DFT results

Calculations on NbRbCs2Br8 (P2/m) with r²SCAN+rVV10 yield a unit cell volume (Z = 1) of 485.2 Å³.

Calculations on MoLaSbO6 (P-1) with r2SCAN meta-GGA yield a unit cell volume (36 atoms) of 519.5 Å³.

With DFT (PBEsol), we obtain for IrBaRbH6 (F-43m) a unit-cell volume (Z = 4) of 526.0 Å³ and a volume per atom of 14.61 Å³.

With DFT (PBEsol), we obtain for In2Ga2P3Sb (Cm) a volume of the unit cell (16 atoms) of 394.1 Å³.

With optPBE-vdW, we obtain for Pd5Pt2Co3 (P4/mmm) a volume of the conventional unit cell of 143.5 Å³ and a number of formula units Z of 1.

With SCAN, we obtain for Ge2SeTe (Pmm2) a unit cell volume of 99.71 Å³, a number of formula units Z of 1 and a volume per atom of 24.93 Å³.

Calculations on WN (I4/mmm) with DFT (PBE) yield a volume of the conventional unit cell (8 atoms) of 98.37 Å³ and a volume per atom of 12.30 Å³.

With TPSS, we obtain for NbLi3S4 (P-43m) a unit cell volume (8 atoms) of 230.7 Å³.